DFT results

Experimentally, BaCl2Ba(OH)2 (phase not stated) has a formation enthalpy of -1824.4 kJ/mol (298 K). With DFT (r2SCAN), we obtain for Ba(OH)Cl [Pnma] an E<sub>f</sub> of -2.34 eV per atom. With hybrid DFT (HSE06), we obtain for BiGaTeO<sub>6</sub> [P312] an E<sub>f</sub> of -1.40 eV per atom. Calculations on Rb<sub>3</sub>Y<sub>2</sub>SbTe<sub>6</sub> [C2/m] with r2SCAN+rVV10 yield an E<sub>f</sub> of -1.31 eV per atom. Calculations on TaNb<sub>2</sub>Si<sub>6</sub> [C222] with OFR2 (remark: doubtful: it includes the strain energy of another functional's geometry) yield an E<sub>f</sub> of -0.50 eV per atom. Calculations on Ti<sub>2</sub>Co<sub>2</sub>In [P4/mbm] with DFT (LDA) (remark: doubtful: it includes the strain energy of another functional's geometry) yield an E<sub>f</sub> of -0.39 eV per atom. Calculations on Sc<sub>2</sub>Rh<sub>3</sub>In [P4/mmm] with DFT (r2SCAN) yield an E<sub>f</sub> of -0.92 eV per atom. With r2SCAN+U, we obtain for Co<sub>3</sub>TeO<sub>8</sub> [R-3m] an E<sub>f</sub> of -1.00 eV per atom. Calculations on MgCdSe<sub>2</sub> [P3m1] with DFT (r2SCAN) yield an E<sub>f</sub> of -1.11 eV per atom. Calculations on V<sub>4</sub>CP<sub>2</sub>N [P-3m1] with DFT (r2SCAN) yield an E<sub>f</sub> of -0.88 eV per atom. With DFT (r2SCAN), we obtain for Pt<sub>3</sub>ScO<sub>6</sub> [Cmmm] an E<sub>f</sub> of -1.33 eV per atom. Calculations on ScHfSb [P4/nmm] with r2SCAN+rVV10 yield an E<sub>f</sub> of -0.77 eV per atom. Calculations on ZnAlON [Pmc2<sub>1</sub>] with DFT (r2SCAN) yield an E<sub>f</sub> of -1.70 eV per atom.